Calculated properties

According to MACE-MPA-0 (machine-learned potential), cubic copper(I) phosphate (P4̄3m) has a volume of the unit cell of 93.47 Å³ and a number of atoms in the cell of 8.

At the r2SCAN meta-GGA level, tetragonal Ir₄SiZn₃ (I4/mmm) shows a volume of the unit cell of 212.5 Å³, a number of atoms in the cell of 16 and a volume per atom of 13.28 Å³.

According to PET-OMat-S (machine-learned potential), rhombohedral CMoNTi (R3m) has a volume of the unit cell (hexagonal axes) of 121.0 Å³ and a number of atoms in the cell of 12.

At the DFT (PBEsol) level, trigonal Cd₃MgSTe₃ (P3m1) shows a volume of the unit cell (8 atoms) of 251.6 Å³.

According to r2SCAN+rVV10, tetragonal Cd₂SiTe₄ (I4̄) has a volume of the unit cell (14 atoms) of 451.9 Å³.

At the r2SCAN+D3(BJ) level, rhombohedral Ag₂Cl₆Rh (R3̄) shows a volume of the unit cell (hexagonal axes, Z = 3) of 601.0 Å³.

According to r2SCAN meta-GGA, tetragonal Ag₂AlGaY (P4/nmm) has a volume of the unit cell of 196.6 Å³ and a number of atoms in the cell of 10.

At the r2SCANh level, rhombohedral Ba₇Bi₃KSe₃ (R3) shows a volume of the unit cell (hexagonal axes, Z = 3) of 1660 Å³.

According to PET-OMat-S (machine-learned potential), orthorhombic Fe₂NiSn₃ (Cmmm) has a volume of the unit cell (Z = 2) of 212.9 Å³.

According to DFT-LDA, monoclinic Ge₃PbSSeTe₂ (Cm) has a volume of the unit cell of 393.4 Å³ and a number of formula units Z of 2.

According to rVV10, NbCuAg (P63/mmc) has a volume of the unit cell (Z = 2) of 96.04 Å³.

At the rigid-ion Morse (force field) level, trigonal MgO₆Zn₅ (P3m1) shows a volume of the unit cell of 140.4 Å³, a number of atoms in the cell of 12 and a volume per atom of 11.70 Å³.